Computed values

## BaPdAl [Pbcm]
r2SCAN results
unscreened Drude ħω_p: 2.82 eV
lowest unscreened intraband plasma energy over electric-field directions: 1.64 eV
lowest plasmon excitation energy: 8.79 eV
−ε′/ε″ (633 nm): 0.24
opaque-surface solar absorptance α_sol: 44 %
visible light transmittance of a 10 nm film: 29 %

## La2NiPtP2 [P-6m2]
r2SCAN results
unscreened Drude ħω_p: 2.83 eV
lowest unscreened intraband plasma energy over electric-field directions: 1.67 eV
lowest plasmon excitation energy: 14.24 eV
opaque-surface solar absorptance α_sol: 55 %
visible light transmittance of a 10 nm film: 33 %
spectral width of the indefinite-permittivity range: 0.00 eV

## SrFeB [P4/nmm]
r2SCAN+rVV10 results
unscreened Drude ħω_p: 2.23 eV
lowest unscreened intraband plasma energy over electric-field directions: 0.30 eV
lowest plasmon excitation energy: 11.23 eV
opaque-surface solar absorptance α_sol: 59 %
visible light transmittance of a 10 nm film: 47 %
spectral width of the indefinite-permittivity range: 0.09 eV

## Ca2Zn6Sn3 [P-62m]
r2SCAN results
unscreened Drude ħω_p: 3.18 eV
lowest unscreened intraband plasma energy over electric-field directions: 2.53 eV
lowest plasmon excitation energy: 12.49 eV
opaque-surface solar absorptance α_sol: 45 %
visible light transmittance of a 10 nm film: 12 %
spectral width of the indefinite-permittivity range: 0.00 eV

## YPt3Si [I4mm]
r2SCAN results
unscreened Drude ħω_p: 4.08 eV
lowest unscreened intraband plasma energy over electric-field directions: 3.93 eV
lowest plasmon excitation energy: 15.05 eV
−ε′/ε″ (633 nm): 0.10
opaque-surface solar absorptance α_sol: 42 %
visible light transmittance of a 10 nm film: 23 %

## Y3Rh7Pt2 [R-3m]
r2SCAN results
unscreened Drude ħω_p: 3.52 eV
lowest unscreened intraband plasma energy over electric-field directions: 3.37 eV
lowest plasmon excitation energy: 9.67 eV
−ε′/ε″ (633 nm): 0.37
opaque-surface solar absorptance α_sol: 33 %
visible light transmittance of a 10 nm film: 18 %

## Cr2IrC [R3m]
r2SCAN results
unscreened Drude ħω_p: 3.81 eV
lowest plasmon excitation energy: 12.19 eV
opaque-surface solar absorptance α_sol: 34 %
visible light transmittance of a 10 nm film: 9 %
average imaginary part of the interband relative permittivity (800–2500 nm): 55

## Sr2AgAu2 [Immm]
r2SCAN results
unscreened Drude ħω_p: 4.51 eV
lowest unscreened intraband plasma energy over electric-field directions: 3.59 eV
lowest plasmon excitation energy: 7.87 eV
−ε′/ε″ (633 nm): 1.0
opaque-surface solar absorptance α_sol: 37 %
visible light transmittance of a 10 nm film: 46 %

## Ba3Pd8Au [R3m]
r2SCAN results
unscreened Drude ħω_p: 2.91 eV
lowest unscreened intraband plasma energy over electric-field directions: 2.72 eV
lowest plasmon excitation energy: 23.12 eV
opaque-surface solar absorptance α_sol: 51 %
visible light transmittance of a 10 nm film: 25 %
spectral width of the indefinite-permittivity range: 0.00 eV

## ScHfNiSi2 [C2/m]
r2SCAN results
unscreened Drude ħω_p: 3.11 eV
lowest unscreened intraband plasma energy over electric-field directions: 2.91 eV
lowest plasmon excitation energy: 17.92 eV
opaque-surface solar absorptance α_sol: 49 %
visible light transmittance of a 10 nm film: 26 %
spectral width of the indefinite-permittivity range: 0.00 eV

## RhZn5 [Immm]
r2SCAN results
unscreened Drude ħω_p: 5.29 eV
lowest unscreened intraband plasma energy over electric-field directions: 4.12 eV
lowest plasmon excitation energy: 13.83 eV
opaque-surface solar absorptance α_sol: 44 %
visible light transmittance of a 10 nm film: 24 %
spectral width of the indefinite-permittivity range: 0.00 eV

## ZnCo4Se8 [F-43m]
r2SCAN results
unscreened Drude ħω_p: 2.28 eV
lowest plasmon excitation energy: 20.62 eV
opaque-surface solar absorptance α_sol: 56 %
visible light transmittance of a 10 nm film: 35 %
average imaginary part of the interband relative permittivity (800–2500 nm): 20

## Ba2AuIn7 [P4mm]
r2SCAN results
unscreened Drude ħω_p: 4.42 eV
lowest unscreened intraband plasma energy over electric-field directions: 3.11 eV
lowest plasmon excitation energy: 10.46 eV
−ε′/ε″ (633 nm): 0.18
opaque-surface solar absorptance α_sol: 38 %
visible light transmittance of a 10 nm film: 21 %

## AgSb [P-1]
r2SCAN results
unscreened Drude ħω_p: 5.66 eV
lowest unscreened intraband plasma energy over electric-field directions: 2.74 eV
lowest plasmon excitation energy: 11.76 eV
opaque-surface solar absorptance α_sol: 37 %
visible light transmittance of a 10 nm film: 19 %
spectral width of the indefinite-permittivity range: 0.66 eV

## Ag2Au3In2 [C2/m]
r2SCAN results
unscreened Drude ħω_p: 7.68 eV
lowest unscreened intraband plasma energy over electric-field directions: 7.36 eV
−ε′/ε″ (633 nm): 1.5
opaque-surface solar absorptance α_sol: 19 %
visible light transmittance of a 10 nm film: 27 %
spectral width of the indefinite-permittivity range: 0.00 eV

## CaPtAl9 [P63/mmc]
r2SCAN results
unscreened Drude ħω_p: 4.34 eV
lowest unscreened intraband plasma energy over electric-field directions: 4.22 eV
lowest plasmon excitation energy: 15.38 eV
−ε′/ε″ (633 nm): 0.30
opaque-surface solar absorptance α_sol: 32 %
visible light transmittance of a 10 nm film: 12 %